Calculated properties

| Crystal | Space group | Case | Method | Electronic specific heat coefficient [mJ/(mol K²)] |
|---|---|---|---|---|
| VTaCB | P-6m2 | - | PBEsol+DMFT | 3.860 |
| Ti3Ru | Cmcm | (010) surface, t_film = 4.4 Å | PBEsol+DMFT | 16.752 |